Calculations on Ca8Bi3AsO2 (space group Amm2) with SevenNet-l3i5+D3(BJ) (machine-learned potential) yield a formation enthalpy of -1.63 eV/atom.

With DFT (LDA), we obtain for Sn3Pb3Se5Te (space group P3m1) (remark: doubtful: it includes the strain energy of another functional's geometry) a formation enthalpy of -0.42 eV/atom.

Calculations on Sr2GeSe3 (space group P-3m1) with DFT-r2SCAN yield a formation enthalpy of -1.56 eV/atom.

With r2SCAN+rVV10, we obtain for SnCd2K2Te4 (space group C2/m) a formation enthalpy of -0.73 eV/atom.